Br1 Cl3 Mo1 (space group Immm, no. 71); PBEsol+DMFT; linear specific heat coefficient γ: 15.835 mJ/(mol K²)
Ag1 Ga1 Ge1 Se4 (space group I-4, no. 82); r²SCAN+rVV10; vibrational entropy S_vib at T = 50 K: 45.5 J/(mol K); vibrational entropy S_vib at T = 100 K: 109.9 J/(mol K); vibrational entropy S_vib at T = 200 K: 205.8 J/(mol K); vibrational entropy S_vib at T = 298 K: 270.2 J/(mol K); vibrational entropy S_vib at T = 600 K: 388.5 J/(mol K); vibrational entropy S_vib at T = 1000 K: 476.7 J/(mol K)
Ca3 Mn1 Ni1 O6 (space group R-3c, no. 167); r²SCAN+U; isochoric heat capacity CV at T = 50 K: 21 J/(mol K); isochoric heat capacity CV at T = 100 K: 84 J/(mol K); isochoric heat capacity CV at T = 200 K: 175 J/(mol K); isochoric heat capacity CV at T = 298 K: 218 J/(mol K); isochoric heat capacity CV at T = 600 K: 257 J/(mol K); isochoric heat capacity CV at T = 1000 K: 268 J/(mol K)
Al3 Ni1 (space group P6_3/mmc, no. 194), on the lattice of IrAl3; PBEsol+DMFT; linear specific heat coefficient γ: 5.476 mJ/(mol K²)
Fe-doped Cu9In4 (Fe on 4/36 Cu sites); r2SCAN; excess volume relative to the pure elements: -8.93 %; formation energy relative to the pure elements: 0.0303 eV/atom; decomposition energy (compound minus competing phases): 0.063 eV/atom
Al3 B2 Ru4 (space group P4/mmm, no. 123); r2SCAN; E_above_hull: 0.0 meV per atom; cohesive energy Ec: 6.01 eV per atom; DOS at EF: 0.25 per eV per atom; unrenormalized Sommerfeld coefficient γ0: 5.22 mJ/(mol K²); ρ: 7.99 g cm⁻³
Ni1 Ti3 Zn2 (space group P4mm, no. 99); r2SCAN; E_above_hull: 44 meV per atom; cohesive energy Ec: 3.87 eV per atom; DOS at EF: 0.53 per eV per atom; unrenormalized Sommerfeld coefficient γ0: 7.50 mJ/(mol K²); ρ: 6.29 g cm⁻³
Ge1 Ru4 Ta3 (space group Pmmm, no. 47); r2SCAN; E_above_hull: 85 meV per atom; cohesive energy Ec: 6.97 eV per atom; DOS at EF: 0.66 per eV per atom; unrenormalized Sommerfeld coefficient γ0: 12.48 mJ/(mol K²); ρ: 13.91 g cm⁻³; SOC-corrected formation energy: -0.361 eV per atom
Al6 Pd4 Sr1 (space group P-6m2, no. 187); r2SCAN; E_above_hull: 34 meV per atom; cohesive energy Ec: 4.36 eV per atom; DOS at EF: 0.29 per eV per atom; unrenormalized Sommerfeld coefficient γ0: 7.6 mJ/(mol K²); ρ: 5.93 g cm⁻³
Be2 Nb3 (space group P4/mbm, no. 127); r2SCAN; E_above_hull: 0.0 meV per atom; cohesive energy Ec: 5.53 eV per atom; DOS at EF: 0.85 per eV per atom; unrenormalized Sommerfeld coefficient γ0: 10.05 mJ/(mol K²); ρ: 6.92 g cm⁻³
Ag1 S3 Ta1 (space group Cmcm, no. 63); r2SCAN; E_above_hull: 11 meV per atom; cohesive energy Ec: 4.74 eV per atom; DOS at EF: 0.012 per eV per atom; unrenormalized Sommerfeld coefficient γ0: 0.15 mJ/(mol K²); ρ: 6.86 g cm⁻³; SOC-corrected formation energy: -0.794 eV per atom [experimental value: Ag1 S3 Ta1 (phase not stated): density 6.82 g/cm³ (orthorhombic, layered)]
Ag2 Cu1 P1 Te4 (space group I-4, no. 82); r²SCAN+rVV10; E_above_hull: 88 meV per atom; cohesive energy Ec: 2.99 eV per atom; DOS at EF: 0.013 per eV per atom; unrenormalized Sommerfeld coefficient γ0: 0.24 mJ/(mol K²); ρ: 6.04 g cm⁻³; SOC-corrected formation energy: 0.021 eV per atom
Ga8 Y3 (space group C2/m, no. 12); r2SCAN; E_above_hull: 0.0 meV per atom; cohesive energy Ec: 3.83 eV per atom; DOS at EF: 0.23 per eV per atom; unrenormalized Sommerfeld coefficient γ0: 5.8 mJ/(mol K²); ρ: 6.26 g cm⁻³
B6 Nb2 Ti3 (space group Cmmm, no. 65); r2SCAN; E_above_hull: 10 meV per atom; cohesive energy Ec: 6.76 eV per atom; DOS at EF: 0.32 per eV per atom; unrenormalized Sommerfeld coefficient γ0: 8.2 mJ/(mol K²); ρ: 5.76 g cm⁻³
FeSi-type CrGe, +1.5% uniaxial strain along [111]; PBEsol+DMFT; linear specific heat coefficient γ: 13.538 mJ/(mol K²)
Ga1 Mg3 Ni2 (space group Fd-3m, no. 227); r2SCAN; isochoric heat capacity CV at T = 50 K: 25.8 J/(mol K); isochoric heat capacity CV at T = 100 K: 81.0 J/(mol K); isochoric heat capacity CV at T = 200 K: 125.4 J/(mol K); isochoric heat capacity CV at T = 298 K: 138.0 J/(mol K); isochoric heat capacity CV at T = 600 K: 146.4 J/(mol K); isochoric heat capacity CV at T = 1000 K: 148.8 J/(mol K)
CoNi3Cu4 (space group I4/mmm), at 15 GPa; PBEsol+DMFT; linear specific heat coefficient γ: 78.704 mJ/(mol K²)
Si0.84B0.16O0.731N0.792 glass; r²SCAN+rVV10 (remark: a learned potential made the glass); vibrational entropy at 300 K: 1.35 k_B per atom; zero-point energy: 112 meV per atom
hexagonal MnPtGa (space group P63/mmc); r2SCAN; E_above_hull: 0.0 meV per atom; cohesive energy Ec: 4.57 eV per atom; DOS at EF: 0.30 per eV per atom; unrenormalized Sommerfeld coefficient γ0: 2.10 mJ/(mol K²); ρ: 11.74 g cm⁻³; SOC-corrected formation energy: -0.637 eV per atom
Am1 Cs1 Cu1 S3 (space group Cmcm, no. 63); r²SCAN+rVV10; E_above_hull: 0.0 meV per atom; cohesive energy Ec: 4.20 eV per atom; DOS at EF: 0.41 per eV per atom; unrenormalized Sommerfeld coefficient γ0: 5.76 mJ/(mol K²); ρ: 5.72 g cm⁻³; SOC-corrected formation energy: -1.440 eV per atom
CaBi4 (space group C2/c); r²SCAN+rVV10; E_above_hull: 78 meV per atom; cohesive energy Ec: 2.79 eV per atom; DOS at EF: 0.39 per eV per atom; unrenormalized Sommerfeld coefficient γ0: 4.60 mJ/(mol K²); ρ: 9.13 g cm⁻³; SOC-corrected formation energy: -0.294 eV per atom
Ge31Te37Se32 glass (at.%); r²SCAN+rVV10 (remark: a learned potential made the glass); vibrational entropy at 300 K: 5.27 k_B per atom; zero-point energy: 24.1 meV per atom
Co1 Cu1 Ru2 (space group P4/mmm, no. 123); PBEsol+DMFT; linear specific heat coefficient γ: 23.772 mJ/(mol K²)
La1 Mg1 Y1 Zn1 (space group F-43m, no. 216); r2SCAN; E_above_hull: 73 meV per atom; cohesive energy Ec: 2.99 eV per atom; DOS at EF: 1.10 per eV per atom; unrenormalized Sommerfeld coefficient γ0: 10.40 mJ/(mol K²); ρ: 4.91 g cm⁻³